Calculated properties

- brownmillerite dicalcium aluminate: DFT-r2SCAN direction-averaged coefficient of linear thermal expansion (CLTE) at room temperature 9.8 10⁻⁶/K, full-QHA average linear expansion coefficient α at room temperature 10.6 10⁻⁶/K, thermodynamic Gruneisen parameter (300 K) 1.65, isochoric temperature derivative of pressure at room temperature 4.4 MPa/K, volumetric expansion from zero-point vibrations relative to the static lattice 0.93 % of volume, volume V at room temperature 11.44 Å3/atom